DFT results

Calculations on YScNb18V18C38 (R-3) with DFT (r2SCAN) yield a unit cell volume (hexagonal axes, Z = 3) of 2348 Å³ and a volume per atom of 10.30 Å³.

With DFT (r2SCAN), we obtain for ordered Sr₀.₂Ca₀.₈O (C2/m, monoclinic) a unit cell volume (20 atoms) of 289.2 Å³.

With PET-MAD-S 1.6 (machine-learned potential), we obtain for ScGaAlN3 (P63mc) a volume of the unit cell of 144.5 Å³ and a number of atoms in the cell of 12.

With MACE-MPA-0 (machine-learned potential), we obtain for YAlO₃ (yttrium aluminum oxide) (Pnma, orthorhombic) a unit cell volume (Z = 4) of 209.6 Å³.

With DFT-PBEsol, we obtain for AgGaSeTe (P4mm) a volume of the conventional unit cell of 85.62 Å³ and a number of atoms in the cell of 4.

With DFT-PBE, we obtain for HgTe (P3221) a unit-cell volume of 198.1 Å³ and a number of formula units Z of 3.

With MACE-MPA-0 (machine-learned potential), we obtain for Ni (Fm-3m, cubic) a cell volume V of 43.66 Å³, a number of atoms in the cell of 4 and a volume per atom of 10.92 Å³.

Calculations on Ga₈TeSe₄S₃ (P3m1, trigonal) with HSE06+D3 yield a cell volume of 393.0 Å³, a number of formula units Z of 1 and a volume per atom of 24.57 Å³.

With rVV10, we obtain for Cd₃BN₃ (P4/mmm, tetragonal) a volume of the unit cell (Z = 1) of 98.13 Å³.

With hybrid DFT (HSE06), we obtain for Sn₂Pb₄S₃Se₃ (Cm, monoclinic) a unit-cell volume (24 atoms) of 665.9 Å³ and a volume per atom of 27.75 Å³.

Calculations on NaCl-type HfC with DFT (r2SCAN) yield a cell volume (Z = 4) of 99.93 Å³.

Calculations on Al₂InGaS₆ (aluminum indium gallium sulfide) (R3, rhombohedral) with SevenNet-0+D3(BJ) (machine-learned potential) yield a volume of the conventional unit cell (hexagonal axes, 30 atoms) of 548.3 Å³.

With DFT (r2SCAN), we obtain for ScKHBP₂O₉ (P-1, triclinic) a volume of the unit cell of 359.7 Å³ and a number of atoms in the cell of 30.

With DFT (r2SCAN), we obtain for WNiB₂ (tungsten nickel boride) (Pmma, orthorhombic) a cell volume V (8 atoms) of 74.40 Å³.

With DFT (r2SCAN), we obtain for beta-V₂N (P-31m, trigonal) a cell volume V of 92.97 Å³ and a number of formula units Z of 3.

Calculations on Co₄Ni intermetallic (Immm, orthorhombic) with EAM (force field) yield a unit cell volume (10 atoms) of 116.5 Å³.